At the r²SCAN level, Bi$_3$K$_2$F$_{11}$ in Cm shows a unit cell volume (32 atoms) of 510.7 Å³ and a volume per atom of 15.96 Å³.
According to PBEsol, Zr2Fe3Co in P63/mmc has a unit cell volume (12 atoms) of 163.4 Å³.